First-principles data

CaNbSi2O7 (space group C2)
functional: DFT (r2SCAN)
remark: without LO-TO splitting
highest zone-center phonon: 1023 cm-1

Ta3AlN (tantalum aluminum nitride) (space group Cmcm)
functional: hybrid DFT (HSE06)
theoretical band gap: 0.00 eV

Sc-Ir-Co-Ni compound Sc4Ir2CoNi (space group R-3m), (1,1) superlattice
functional: DFT (r2SCAN)
density of states within about 0.4 eV of the Fermi level: 0.514 states/eV per atom
shear modulus (Hill average): 50.55 GPa
Young's modulus (Hill average): 136.3 GPa
Poisson's ratio (Hill average): 0.348
longitudinal speed of sound in a polycrystal: 4.958 km/s
transverse speed of sound in a polycrystal: 2.391 km/s

MoSeS (space group P-3m1), electrons as charge carriers
functional: r2SCAN+SOC
remark: The undoped crystal's own electrons and holes change the coefficient by 10 μV/K or more up to 10¹⁹ per cm³ at 900 K, and the second set's often at heavier doping and lower temperature too. Those values hang on the gap, and on giving electrons and holes the same relaxation time. r2SCAN usually makes a gap too narrow. HSE06 gives these bands a gap of 1.29 eV
Seebeck coefficient at 900 K (doping 1e+18 per cm³): -305 μV/K
Seebeck coefficient at 900 K (doping 1e+19 per cm³): -563 μV/K
Seebeck coefficient at 900 K (doping 1e+20 per cm³): -389 μV/K
Seebeck coefficient at 900 K (doping 1e+21 per cm³): -195 μV/K

AcZn2PAsN3 (space group Cm)
functional: EV93
electron effective mass: 0.29 m_e

CaAl2O4 (calcium aluminum oxide) (space group P21)
functional: DFT (r2SCAN)
electron Frohlich coupling: 2.61
electron polaron binding: 163 meV
electron polaron mass: 0.76 m_e
hole Frohlich coupling: 7.71
mean longitudinal polar phonon: 60 meV

PbAl2Sb2O7 (space group R32), 121Sb nuclear gamma resonance (NGR) spectrum
functional: DFT (r2SCAN)
isomer shift against InSb (Sb): -1.87 mm/s
quadrupole coupling (Sb): 14.81 mm/s
field gradient Vzz (Sb): -33.8 ×10²¹ V/m²
field gradient's asymmetry (Sb): 0.00

orthorhombic perovskite PbZrO3 (space group Pbam)
functional: DFT (LDA)
remark: doubtful: it includes the strain energy of another functional's geometry
formation energy: -2.84 eV/atom